Calculated properties

Within PBEsol+DMFT, CoPdN3 [R3c] is found to have a γ of 5.650 mJ/(mol K²).

Within PBEsol+DMFT, PdNiSn [P-62m] is found to have a γ of 2.664 mJ/(mol K²).

Sc2Rh4TlAl [P4/mmm] was studied in PBEsol+DMFT, where its γ equals 5.624 mJ/(mol K²).

Within PBEsol+DMFT, a (001) slab of linzhiite (FeSi2) (5.1 Å film) is found to have a γ of 3.705 mJ/(mol K²).

Within PBEsol+DMFT, B2 RhAl [Pm-3m] is found to have a γ of 1.184 mJ/(mol K²).

Within PBEsol+DMFT, TiMoCu [P4/nmm] is found to have a γ of 4.173 mJ/(mol K²).

Within PBEsol+DMFT, Ni6SiSb [P4/mmm] is found to have a γ of 10.744 mJ/(mol K²).

Ta2NbW2Mo4 [C2/m] was studied in PBEsol+DMFT, where its γ equals 9.981 mJ/(mol K²).

Within PBEsol+DMFT, NbRu2Mg [Fm-3m] is found to have a γ of 7.132 mJ/(mol K²).

Within PBEsol+DMFT, corundum-type V2O3 (+1% biaxial strain in the (11-20) plane) is found to have a γ of 74.50 mJ/(mol K²).

NbMo4 [I4/m] was studied in PBEsol+DMFT, where its γ equals 6.535 mJ/(mol K²). Experimentally, Nb0.2Mo0.8 (alloy, bcc, Im-3m) has a Sommerfeld coefficient of 1.49 mJ/(mol K²).

Within PBEsol+DMFT, MoW2Al6 [C222] is found to have a γ of 14.976 mJ/(mol K²).

Ca2Ni4B4ON [Cmmm] was studied in PBEsol+DMFT, where its γ equals 11.81 mJ/(mol K²).

TiCoAl5 [P4/mmm] was studied in PBEsol+DMFT, where its γ equals 7.161 mJ/(mol K²).

Hf3Ti2In [Cmmm] was studied in PBEsol+DMFT, where its γ equals 19.128 mJ/(mol K²).

Within PBEsol+DMFT, Ta2CrTiMn2 [C2/m] is found to have a γ of 33.528 mJ/(mol K²).

Ti3ZrC4 [P-6m2] was studied in PBEsol+DMFT, where its γ equals 2.808 mJ/(mol K²).

SrRu2O6 [P-31m] was studied in PBEsol+DMFT, where its γ equals 9.558 mJ/(mol K²).

Ti2NbCu6Al3 [P4/mmm] (-0.5% biaxial strain in the (001) plane) was studied in PBEsol+DMFT, where its γ equals 29.02 mJ/(mol K²).

HfTiSi [P4/nmm] (+1.6% uniaxial strain along [110]) was studied in PBEsol+DMFT, where its γ equals 7.149 mJ/(mol K²).

HfVMo2N4 [P3m1] was studied in PBEsol+DMFT, where its γ equals 15.752 mJ/(mol K²).

Within PBEsol+DMFT, Ni3Ga [I4/mmm] is found to have a γ of 15.320 mJ/(mol K²). When Ni3Ga (Cu3Au type, Pm-3m) is measured, the Sommerfeld coefficient is 24 mJ/(mol K²).

Co4Cu5Ni [P2/m] (on the lattice of Co4Pt5Ni) was studied in PBEsol+DMFT, where its γ equals 220.5 mJ/(mol K²).

A (110) slab of IrCoGe2 [Fm-3m] (6.3 Å film) was studied in PBEsol+DMFT, where its γ equals 11.692 mJ/(mol K²).

Within PBEsol+DMFT, VB [Pnma] is found to have a γ of 1.438 mJ/(mol K²).

Within PBEsol+DMFT, RhPt2Al2 [P-3m1] is found to have a γ of 2.690 mJ/(mol K²).

Within PBEsol+DMFT, HfPtNiZn [Imm2] is found to have a γ of 6.204 mJ/(mol K²).

Within PBEsol+DMFT, Sc3CoIn [P6_3/mmc] (-1.6% uniaxial strain along [1-100]) is found to have a γ of 13.100 mJ/(mol K²).

NbTaGa [P63/mmc] was studied in PBEsol+DMFT, where its γ equals 6.516 mJ/(mol K²).

Within PBEsol+DMFT, Ti2Co4CuRh [P4/mmm] (2 + 2 superlattice) is found to have a γ of 33.640 mJ/(mol K²).

Sc2Ni3Ge [P6_3/mmc] was studied in PBEsol+DMFT, where its γ equals 8.628 mJ/(mol K²).

C54 TiSi2 (+2.4% uniaxial strain along [001]) was studied in PBEsol+DMFT, where its γ equals 3.027 mJ/(mol K²). In experiments on unstrained TiSi2 (face-centred orthorhombic, Fddd), the Sommerfeld coefficient is 3.36 mJ/(mol K²) (single crystal, low-temperature heat capacity).